compound  symmetry  functional  remark  result
SrNb2Se6  No. 12  r²SCAN  -  cell volume V 532.0 Å³; number of formula units Z 2
Mo2AlRh  No. 65  LDA  -  unit cell volume 114.4 Å³; number of formula units Z 2
Na2VO2N  No. 15  r2SCAN+rVV10  -  unit cell volume (Z = 8) 630.7 Å³
Na2Bi2PaSe6  No. 12  r2SCAN+rVV10  -  unit cell volume 627.7 Å³; number of atoms in the cell 22; volume per atom 28.53 Å³
Ta4W4Mo3  No. 12  MACE-MPA-0 (machine-learned potential)  -  unit-cell volume 366.8 Å³; number of formula units Z 2
KNaPH  No. 156  r²SCAN  -  unit cell volume 91.95 Å³; number of formula units Z 1
Zr5Ge3  No. 193  r²SCAN  -  volume of the unit cell (16 atoms) 317.8 Å³; volume per atom 19.86 Å³
K3SrF5  P21/m  r²SCAN  -  unit cell volume 650.9 Å³; number of formula units Z 4
Ba2HfTiO6  No. 225  PET-MAD-S 1.6 (machine-learned potential)  doubtful: the cells may differ in a second way, such as a distortion that only some of them made, so their differences needn't come from the stated change  cell volume V (40 atoms) 544.2 Å³
TiTc3O12  R3m  r²SCAN  -  volume of the unit cell (hexagonal axes, Z = 3) 649.9 Å³; volume per atom 13.54 Å³
VMo2AlN4  No. 156  r2SCAN+SOC  -  volume of the conventional unit cell 89.99 Å³; number of formula units Z 1
Mg5CdAs2P2  No. 156  r2SCAN+rVV10  -  volume of the conventional unit cell 203.9 Å³; number of atoms in the cell 10
Li2NbBiO6  No. 148  SevenNet-0 (machine-learned potential)  -  unit cell volume (hexagonal axes, 30 atoms) 352.6 Å³
In4As2S3  No. 36  r2SCAN+rVV10  -  cell volume (36 atoms) 916.6 Å³
InAlSe3  Cm  PBE+D3(BJ)  -  unit cell volume 238.2 Å³; number of atoms in the cell 10
LaPt5Al2  I4/mmm  SG4  -  conventional cell volume 259.1 Å³; number of formula units Z 2
Hf2AgNi  No. 38  PBEsol  -  unit-cell volume 140.3 Å³; number of formula units Z 2
MgB2C2  P-3m1  HSE06  -  cell volume V 36.55 Å³; number of atoms in the cell 5
GaTaC2  No. 186  PBE  -  unit cell volume (Z = 2) 111.7 Å³; volume per atom 13.96 Å³
monoclinic WO3  P21/c  PET-OMAD-S (machine-learned potential)  -  cell volume (Z = 8) 438.1 Å³
SnSSe  No. 186  PBE+D3(BJ)  -  cell volume V 136.8 Å³; number of atoms in the cell 6; volume per atom 22.81 Å³
LiMgInF6  No. 149  r²SCAN  -  unit cell volume (Z = 1) 100.7 Å³
ordered Cs2Te2.5Se0.5  No. 8  r²SCAN  -  cell volume 929.3 Å³; number of atoms in the cell 20
Sc8C3O6  P-31m  r²SCAN  -  volume of the unit cell (Z = 1) 209.6 Å³